First-principles data

Formula & Symmetry & Theory & Result \\
\hline
triclinic Hf₂TiSe₃S₃ & No. 1 & PET-OMAD-S+D3(BJ) (machine-learned potential) & volume of the conventional unit cell (Z = 1) 183.0 Å³ \\
trigonal MgScCu₂Ga₂ & No. 164 & PET-OMat-S (machine-learned potential) & volume of the conventional unit cell (Z = 1) 98.02 Å³ \\
tetragonal FePdPtAg & No. 99 & r2SCAN meta-GGA & volume of the conventional unit cell 60.44 Å³; number of atoms in the cell 4 \\
rhombohedral Li₇Cu₂N₃ & No. 166 & r2SCAN meta-GGA & volume of the conventional unit cell (hexagonal axes, Z = 3) 391.0 Å³ \\
tetragonal LaTiSi & No. 129 & PET-OMAD-S (machine-learned potential) & volume of the conventional unit cell 132.6 Å³; number of atoms in the cell 6 \\
Ca4CoN4 & I4/m & r2SCAN meta-GGA & volume of the conventional unit cell (Z = 2) 265.7 Å³; volume per atom 14.76 Å³ \\
C15 LaIr₂ & - & r2SCAN meta-GGA & volume of the conventional unit cell (Z = 8) 456.8 Å³; volume per atom 19.03 Å³ \\
trigonal SnAsBr & No. 156 & r2SCAN+D3(BJ) & volume of the conventional unit cell 85.46 Å³; number of atoms in the cell 3; volume per atom 28.49 Å³ \\
trigonal Pb₂BO₃Br & No. 150 & r2SCAN meta-GGA & volume of the conventional unit cell (Z = 1) 146.4 Å³; volume per atom 20.91 Å³ \\
tetragonal RbCdCl₂Br & No. 123 & DFT-LDA & volume of the conventional unit cell (Z = 1) 142.0 Å³; volume per atom 28.40 Å³ \\
cubic MgHfPtPd & No. 216 & r2SCAN meta-GGA & volume of the conventional unit cell 271.1 Å³; number of atoms in the cell 16; volume per atom 16.94 Å³ \\
orthorhombic YCuS₂ & No. 62 & SevenNet-l3i5 (machine-learned potential) & volume of the conventional unit cell 334.8 Å³; number of formula units Z 4; volume per atom 20.92 Å³ \\
tetragonal LaTiSb₂ & No. 129 & DFT (PBEsol) & volume of the conventional unit cell (Z = 2) 204.6 Å³ \\
tetragonal Ag₂HgGeTe₄ & No. 82 & r2SCAN meta-GGA & volume of the conventional unit cell 517.3 Å³; number of atoms in the cell 16 \\
tetragonal Zr₄TaC₄ & No. 87 & r2SCAN meta-GGA & volume of the conventional unit cell 252.5 Å³; number of formula units Z 2 \\
2H-SnS2 & P-3m1 & optB88-vdW & volume of the conventional unit cell 70.84 Å³; number of formula units Z 1; volume per atom 23.61 Å³ \\